sodium fluorotitanate (space group P-31m), neutral Ti$_{Na}$ center, 27-atom host supercell, chemical potentials taken from the elemental phases
functional: SevenNet-l3i5 (machine-learned potential)
defect formation energy: 1.37 eV

barium zinc osmium oxide Ba$_3$ZnOs$_2$O$_9$ (space group P6$_3$/mmc)
functional: DFT-r2SCAN
mean Bader charge (Ba): 1.62 e
mean Bader charge (Zn): 1.44 e
mean Bader charge (Os): 2.18 e
mean Bader charge (O): -1.18 e